Simulation summary

DFT (r2SCAN) gives Ca4PdIn (space group C2/c) a unit cell volume (Z = 4) of 731.4 Å³ and a volume per atom of 30.48 Å³.

DFT (r2SCAN) gives BaSbS2I (space group Cmcm) a unit cell volume (20 atoms) of 650.8 Å³ and a volume per atom of 32.54 Å³.